Calculations on cubic MgTiF₆ (Fm3̄m) with PET-MAD-S 1.6+D3(BJ) (machine-learned potential) yield a unit-cell volume of 451.6 Å³ and a number of atoms in the cell of 32.